First-principles data

[DFT (r2SCAN)] Ta4NiAl (P4/mcc): modulus of rigidity (G) = 117 GPa, Young modulus = 295 GPa
[DFT (r2SCAN)] TaMnCoAl (F-43m): modulus of rigidity (G) = 146 GPa, Young modulus = 360 GPa, Poisson's coefficient ν = 0.24, crystal density = 10.4 g/cm3, bulk modulus (K) = 228 GPa, universal elastic anisotropy (AU) = 0.00